- chalcopyrite cadmium silicon phosphide: HSE06 volume of the conventional unit cell (16 atoms) 340.0 Å³
- tetragonal PbHf<sub>2</sub> (space group I4/mcm, No. 140): LDA volume of the conventional unit cell (Z = 4) 262.3 Å³
- tetragonal Al<sub>4</sub>CaSrTe<sub>8</sub> (space group P422, No. 89): r2SCAN+rVV10 volume of the conventional unit cell 451.5 Å³, number of formula units Z 1
- TiSn3C4 (space group P3m1): LDA volume of the conventional unit cell 118.9 Å³, number of atoms in the cell 8, volume per atom 14.86 Å³
- PtSi (space group C2/m): GAM volume of the conventional unit cell 130.2 Å³, number of atoms in the cell 8, volume per atom 16.28 Å³
- TiIrO4 (space group P21/c): r²SCAN volume of the conventional unit cell 253.0 Å³, number of atoms in the cell 24, volume per atom 10.54 Å³
- zinc-blende ZnS (space group F-43m, No. 216): LAK volume of the conventional unit cell 163.5 Å³, number of formula units Z 4
- tetragonal PbMgBa (space group P4/nmm, No. 129): r²SCAN volume of the conventional unit cell (Z = 2) 204.5 Å³
- orthorhombic BeSiP<sub>2</sub> (space group C222, No. 21): r²SCAN volume of the conventional unit cell 400.3 Å³, number of atoms in the cell 24
- orthorhombic In<sub>6</sub>Ca<sub>2</sub>SiGe (space group Amm2, No. 38): PET-OMat-S (machine-learned potential) volume of the conventional unit cell 546.9 Å³, number of formula units Z 2, volume per atom 27.35 Å³
- tetragonal MnLiCsTe<sub>2</sub> (space group I-4m2, No. 119): GGA-PBEsol (remark: not the ground state) volume of the conventional unit cell 309.7 Å³, number of atoms in the cell 10, volume per atom 30.97 Å³
- orthorhombic W<sub>3</sub>NbSe<sub>8</sub> (space group Imm2, No. 44): GFN1-xTB (tight binding) volume of the conventional unit cell (Z = 2) 443.3 Å³
- monoclinic SnRuCe (space group C2/m, No. 12): r²SCAN volume of the conventional unit cell (Z = 4) 274.6 Å³
- fluorite-type silica: GGA-PBE volume of the conventional unit cell (12 atoms) 96.12 Å³
- tetragonal ruthenium dioxide (space group P4<sub>2</sub>/mnm, No. 136): rev-vdW-DF2 volume of the conventional unit cell (Z = 2) 63.77 Å³
- rhombohedral NbCuO<sub>3</sub> (space group R-3c, No. 167): GGA-PBEsol volume of the conventional unit cell (hexagonal axes) 327.3 Å³, number of atoms in the cell 30